r2SCAN+U gives Ba3Sn2VO9 in C2/m an electrons per atom (filled shells, Ba 5p) of 5.9, a band centre from the valence band top (filled shells, Ba 5p) of -11.24 eV, an electrons per atom (filled shells, Sn 5s) of 0.6, a band centre from the valence band top (filled shells, Sn 5s) of -7.72 eV, an electrons per atom (filled shells, Sn 5p) of 0.9 and a band centre from the valence band top (filled shells, Sn 5p) of -5.04 eV.
r²SCAN predicts that RhPt5 in P4/mmm has an electrons per atom (filled shells, Rh 4d) of 8.1, a band centre from the Fermi level (filled shells, Rh 4d) of -2.90 eV, an electrons per atom (filled shells, Pt 5d) of 8.9 and a band centre from the Fermi level (filled shells, Pt 5d) of -3.47 eV.
r²SCAN gives Fe3RhPt2 in P4/mmm an electrons per atom (filled shells, Fe 3d) of 6.5, a band centre from the Fermi level (filled shells, Fe 3d) of -3.78 eV, an electrons per atom (filled shells, Rh 4d) of 8.4, a band centre from the Fermi level (filled shells, Rh 4d) of -3.02 eV, an electrons per atom (filled shells, Pt 5d) of 9.0 and a band centre from the Fermi level (filled shells, Pt 5d) of -4.11 eV.
r²SCAN gives K2AmF7 in C2/c an electrons per atom (filled shells, K 3p) of 6.0, a band centre from the valence band top (filled shells, K 3p) of -9.45 eV, an electrons per atom (filled shells, Am 6d) of 1.2, a band centre from the valence band top (filled shells, Am 6d) of -2.98 eV, an electrons per atom (filled shells, Am 5f) of 5.4 and a band centre from the valence band top (filled shells, Am 5f) of -1.63 eV.
r²SCAN gives ZrNiAl2 in Cmcm an electrons per atom (filled shells, Zr 4d) of 3.1, a band centre from the Fermi level (filled shells, Zr 4d) of -2.41 eV, an electrons per atom (filled shells, Ni 3d) of 8.9, a band centre from the Fermi level (filled shells, Ni 3d) of -2.66 eV, an electrons per atom (filled shells, Al 3p) of 2.4 and a band centre from the Fermi level (filled shells, Al 3p) of -3.47 eV.
r2SCAN+U predicts that FeAlIrO6 in P-31c has an electrons per atom (filled shells, Fe 3d) of 5.6, a band centre from the Fermi level (filled shells, Fe 3d) of -6.44 eV, an electrons per atom (filled shells, Al 3p) of 0.6, a band centre from the Fermi level (filled shells, Al 3p) of -5.11 eV, an electrons per atom (filled shells, Ir 5d) of 6.1 and a band centre from the Fermi level (filled shells, Ir 5d) of -5.12 eV.
r²SCAN gives CaHfPt in P4/nmm an electrons per atom (filled shells, Hf 5d) of 3.2, a band centre from the Fermi level (filled shells, Hf 5d) of -2.41 eV, an electrons per atom (filled shells, Pt 5d) of 8.9 and a band centre from the Fermi level (filled shells, Pt 5d) of -4.00 eV.
r²SCAN gives CsLiLa2O4 in Cmcm an electrons per atom (filled shells, O 2p) of 4.9 and a band centre from the valence band top (filled shells, O 2p) of -1.05 eV.
r2SCAN+rVV10 predicts that Rb2PuHfTe4 in P2/m has an electrons per atom (filled shells, Rb 4p) of 6.0, a band centre from the Fermi level (filled shells, Rb 4p) of -12.73 eV, an electrons per atom (filled shells, Pu 6d) of 2.0, an electrons per atom (filled shells, Pu 5f) of 5.6, a band centre from the Fermi level (filled shells, Pu 5f) of -0.86 eV and an electrons per atom (filled shells, Hf 5d) of 2.7.
r²SCAN gives CaGeIrO5 in C2/c an electrons per atom (filled shells, Ge 4s) of 0.5, a band centre from the valence band top (filled shells, Ge 4s) of -8.84 eV, an electrons per atom (filled shells, Ge 4p) of 1.0, a band centre from the valence band top (filled shells, Ge 4p) of -5.89 eV, an electrons per atom (filled shells, Ir 5d) of 6.7 and a band centre from the valence band top (filled shells, Ir 5d) of -3.19 eV.
r²SCAN gives Sc3Sn7 in Cmmm an electrons per atom (filled shells, Sc 3d) of 1.9, a band centre from the Fermi level (filled shells, Sc 3d) of -1.91 eV, an electrons per atom (filled shells, Sn 5s) of 1.5, a band centre from the Fermi level (filled shells, Sn 5s) of -7.27 eV, an electrons per atom (filled shells, Sn 5p) of 2.7 and a band centre from the Fermi level (filled shells, Sn 5p) of -3.31 eV.
r²SCAN gives TaNb2V in P4/mmm an electrons per atom (filled shells, Ta 5d) of 4.0, a band centre from the Fermi level (filled shells, Ta 5d) of -1.73 eV, an electrons per atom (filled shells, Nb 4d) of 4.3, a band centre from the Fermi level (filled shells, Nb 4d) of -1.84 eV, an electrons per atom (filled shells, V 3d) of 3.8 and a band centre from the Fermi level (filled shells, V 3d) of -1.53 eV.